{"compound": "Sn5Se4Te", "space_group": "Immm, No. 71", "method": "r²SCAN", "volume of the conventional unit cell [Å³]": 565.9, "number of formula units Z": 2, "volume per atom [Å³]": 28.30}
{"compound": "Ta3NbAu8", "space_group": "Immm", "method": "HSE06", "conventional cell volume [Å³]": 409.9, "number of atoms in the cell": 24}
{"compound": "FeIrNi6 intermetallic", "space_group": "P4/mmm, No. 123", "method": "LDA", "unit cell volume (8 atoms) [Å³]": 85.56}
{"compound": "cubic perovskite TlNiF3", "method": "PBEsol+U", "unit-cell volume [Å³]": 67.80, "number of formula units Z": 1, "volume per atom [Å³]": 13.56}
{"compound": "V4PbSiN2", "space_group": "P2/m, No. 10", "method": "r²SCAN", "cell volume (Z = 1) [Å³]": 101.8}
{"compound": "Sc2HfZr3Zn6 intermetallic", "space_group": "I4mm, No. 107", "method": "r²SCAN", "unit cell volume [Å³]": 437.6, "number of formula units Z": 2}
{"compound": "D022 NbAl3", "method": "r²SCAN+D3(BJ)", "unit cell volume (8 atoms) [Å³]": 124.0, "volume per atom [Å³]": 15.51}
{"compound": "scheelite-type SrZnF4", "method": "r²SCAN", "unit-cell volume (Z = 4) [Å³]": 345.1}
{"compound": "NiAs-type VS", "space_group": "P63/mmc, No. 194", "method": "GGA-PBE", "unit cell volume (4 atoms) [Å³]": 53.34}
{"compound": "K6H4ClF", "space_group": "C2/m, No. 12", "method": "HSE06", "unit cell volume (Z = 2) [Å³]": 573.7, "volume per atom [Å³]": 23.90}
{"compound": "Pt2Cu intermetallic", "space_group": "I4/mmm, No. 139", "method": "r²SCAN", "unit-cell volume (Z = 2) [Å³]": 84.45}
{"compound": "LuAu2 intermetallic", "space_group": "I4/mmm, No. 139", "method": "rev-vdW-DF2", "conventional cell volume [Å³]": 118.9, "number of formula units Z": 2, "volume per atom [Å³]": 19.81}
{"compound": "lithium yttrium scandium telluride (Li4Y3ScTe8)", "space_group": "R-3m, No. 166", "method": "r²SCAN+rVV10", "cell volume (hexagonal axes) [Å³]": 1335, "number of atoms in the cell": 48}
{"compound": "platinum germanide (Pt3Ge)", "space_group": "Imma, No. 74", "method": "r²SCAN", "conventional cell volume (Z = 4) [Å³]": 245.6, "volume per atom [Å³]": 15.35}
{"compound": "TiNb2Ni3Cu3Al3", "space_group": "Imm2, No. 44", "method": "MACE-MPA-0 (machine-learned potential)", "unit cell volume [Å³]": 326.1, "number of atoms in the cell": 24, "volume per atom [Å³]": 13.59}
{"compound": "C16H11N3", "space_group": "P-1", "method": "r²SCAN+D3(BJ)", "conventional cell volume (60 atoms) [Å³]": 570.9}
{"compound": "indium scandium aluminum nitride (In3ScAl2N6)", "space_group": "P31m, No. 157", "method": "GGA-PBE", "cell volume [Å³]": 166.3, "number of atoms in the cell": 12}
{"compound": "WCu5 intermetallic", "space_group": "P6322, No. 182", "method": "EAM (force field)", "cell volume (12 atoms) [Å³]": 150.1}
{"compound": "Nb2CuAl intermetallic", "space_group": "I4/mmm, No. 139", "method": "PET-OMAD-S (machine-learned potential)", "remark": "doubtful: it relaxed to a cell whose proportions differ from the given one's by over 8%", "conventional cell volume (Z = 2) [Å³]": 123.7}
{"compound": "lithium nickel zinc silicide (Li6NiZn2Si3)", "space_group": "Cc, No. 9", "method": "r²SCAN", "cell volume [Å³]": 609.6, "number of formula units Z": 4, "volume per atom [Å³]": 12.70}
{"compound": "ZrTi2Al4 intermetallic", "space_group": "I4/mmm, No. 139", "method": "r²SCAN+rVV10", "volume of the conventional unit cell [Å³]": 238.9, "number of formula units Z": 2}
{"compound": "barium lanthanum sulfide (BaLa5S8)", "space_group": "I-4, No. 82", "method": "r²SCAN+SOC", "cell volume V [Å³]": 694.8, "number of atoms in the cell": 28}
{"compound": "ordered In0.75Ga0.25N", "space_group": "P-43m, No. 215", "method": "PET-OMat-S+D3(BJ) (machine-learned potential)", "unit cell volume [Å³]": 116.8, "number of atoms in the cell": 8}
{"compound": "Zr2S3", "space_group": "C2/m", "method": "r²SCAN", "unit-cell volume (20 atoms) [Å³]": 410.4, "volume per atom [Å³]": 20.52}